DFT results

Crystal & Functional & Result \\
\hline
SiO$_{2}$(001) [I-42d] with a rhombohedral AgScO$_{2}$(01-12) overlayer, fit 2 & r2SCAN+rVV10 & shortest interatomic distance across the interface 1.66 Å; potential step due to the interface dipole -2.96 eV \\
tetragonal AgAuF$_{4}$(112) with an orthorhombic NiGe(101) overlayer & r2SCAN+rVV10 & shortest interatomic distance across the interface 1.80 Å; potential step due to the interface dipole -1.61 eV \\
P63/mmc Ti2InN(0001) on Ibam SiSe2(010) & r2SCAN+rVV10 & shortest interatomic distance across the interface 2.44 Å; potential step due to the interface dipole -0.09 eV \\
P-31m Ta2N(10-10) on R-3m MgCN2(01-12) & r2SCAN+rVV10 & shortest interatomic distance across the interface 2.14 Å; potential step due to the interface dipole 1.09 eV \\
tetragonal Si$_{3}$Ge(110) [diamond structure (100)] with a tetragonal Ba$_{4}$Sb$_{2}$O(001) overlayer & r2SCAN+rVV10 & shortest interatomic distance across the interface 2.57 Å; potential step due to the interface dipole -2.05 eV \\
zinc-blende AlSb(110) with a tetragonal Nb$_{3}$B$_{2}$(100) overlayer & r2SCAN+rVV10 & shortest interatomic distance across the interface 2.10 Å; potential step due to the interface dipole -0.38 eV \\
orthorhombic Y$_{3}$GaO$_{6}$(110) with a fcc Cu(100) overlayer & r2SCAN+rVV10 & shortest interatomic distance across the interface 2.10 Å; potential step due to the interface dipole 1.69 eV \\
skutterudite CoSb$_{3}$(110) with a tetragonal CoPt(100) overlayer & r2SCAN+rVV10 & shortest interatomic distance across the interface 2.52 Å \\
P-3m1 PtSe2(0001) on Fm-3m PbS(111) & r2SCAN+rVV10 & shortest interatomic distance across the interface 3.26 Å; potential step due to the interface dipole 0.92 eV \\
rhombohedral NdAlO$_{3}$(0001) with a hexagonal Nd(0001) overlayer & r2SCAN+rVV10 & shortest interatomic distance across the interface 2.30 Å; potential step due to the interface dipole 0.21 eV \\
F-43m CdS(100) on Fd-3m CoAl2O4(100), fit 2 & r2SCAN+rVV10 & shortest interatomic distance across the interface 2.24 Å; potential step due to the interface dipole 1.09 eV \\
P63/mmc Hf(10-10) on R-3 Ba2BiSbO6(10-11) & r2SCAN+rVV10 & shortest interatomic distance across the interface 1.95 Å; potential step due to the interface dipole 2.54 eV \\